Computed values

DFT-PBEsol predicts that Fe5Mn in Amm2 has a calculated band gap of 0.00 eV.

r2SCAN+rVV10 predicts that CsRbVS3 in C2/m has an electrons per atom (filled shells, S 3p) of 4.8 and a band centre from the valence band top (filled shells, S 3p) of -2.80 eV.

HSE06 with spin–orbit coupling predicts that conduction-band electrons in OsPS in P21/c has a highest power factor over relaxation time (with a coefficient of at least 100 microvolt per K, 300 K) of 8.5 ×10¹⁰ W/(m K² s).

DFT-HSE06 gives the (010) surface of BeHg4Te5 in Cm (6.7 Å film) a calculated smallest direct gap of 1.598 eV.

PBEsol+DMFT at 600 K with a fixed double counting predicts that δ-Ni3Nb has a magnetic ions' share of the states at the poorer edge of the gap by DMFT, taken as 0 if there is no gap or a wide band sets it of 0.00 %.

DFT-r2SCAN predicts that AlCa2Si2 in P4/mbm has a mean Bader basin volume (Ca) of 14.1 Å³, a mean Bader basin volume (Al) of 19.9 Å³ and a mean Bader basin volume (Si) of 29.8 Å³.

DFT-r2SCAN predicts that ScY3Si2C in Immm has a states at the Fermi level of 0.070 per eV per atom.

r2SCAN+rVV10+SOC gives a (010) slab of RuTi3 in Cmcm (13.3 Å thin film) a density of states within about 0.2 eV of the Fermi level of 0.932 states/eV per atom.